According to r2SCAN+rVV10, CsEuBr3 (Pnma) has a maximum phonon wavenumber of 176 cm⁻¹, a highest Γ-point LO phonon wavenumber of 176 cm⁻¹, a phonon band centre of 76 cm⁻¹, a Debye temp. (from avg. phonon frequency) of 145 K, a width of the largest phonon bandgap of 17 cm⁻¹ and a zero-point energy correction of 14.1 meV atom⁻¹.
At the HSE03 level, Co<sub>3</sub>Cu (I4/mmm) shows an average volume per atom of 11.8 Å³ per atom.
According to DFT-HSE06, the (001) facet of Sr<sub>2</sub>ScNbO<sub>6</sub> (P2<sub>1</sub>/c) (terminated by 2 O, with ScNb beneath, from the bulk band edges) has a surface IP of 6.83 eV.
According to N12, L10 AuCu has a lowest zone-centre optic mode frequency (negative when imaginary) of 159.3 cm⁻¹.